r2SCAN+rVV10 gives GeSiTe₃ (space group P-31m, #162) (remark: the crystal is unstable) an energy released on O₂ uptake of 8.97 eV per molecule.